Simulation summary

formula	space group	theory	result
Fe₄Li₈O₁₁	P1, no. 1	r²SCAN+U	electron density-of-states effective mass 13 m_0; 300 K effective density of conduction-band states N_C 1.2e+21 cm⁻³; energy offset of the next same-spin conduction band 0.15 eV; valence-band hole effective mass 35 m_0; density-of-states mass m_d* for holes 14 m_0; effective DOS N_v (T = 300 K) 1.3e+21 cm⁻³
CdSiN2	Pna21	r²SCAN	electron density-of-states effective mass 0.33 m_0; 300 K effective density of conduction-band states N_C 4.7e+18 cm⁻³; energy offset of the second conduction band from the first 2.45 eV; valence-band hole effective mass 1.1 m_0; density-of-states mass m_d* for holes 2.3 m_0; effective DOS N_v (T = 300 K) 8.8e+19 cm⁻³